At the r2SCAN level, Ca2Ni6P5 (I4/mmm) shows a free-carrier plasma frequency of 4.10 eV, a Fermi velocity vF (rms) of 4.04 ×10⁵ m/s, a product of electrical resistivity ρ and carrier mean free path λ of 12.3 ×10⁻¹⁶ Ω m², a min. plasma freq. of 3.20 eV, a maximum plasma frequency of 4.48 eV and a figure of merit ρλ along the optimal transport axis of 10.5 ×10⁻¹⁶ Ω m².